First-principles data

Co3Ni intermetallic (No. 187), at 8 GPa | WC (remark: doubtful: differences from other cells or methods may come from unequal k-meshes, smearings or other settings) | magnetocrystalline anisotropy energy (positive for an easy axis): 0.009 meV per atom | Ku: 0.143 MJ/m³
Pt4CoNi (P4/nmm), 2 + 2 superlattice | DFT-PBEsol (remark: doubtful) | magnetocrystalline anisotropy energy (positive for an easy axis): -0.138 meV per atom | Ku: -1.622 MJ/m³